{"compound": "brizziite (sodium metaantimonate)", "method": "r2SCAN", "unit cell volume (hexagonal axes) [Å³]": 388.8, "number of atoms in the cell": 30}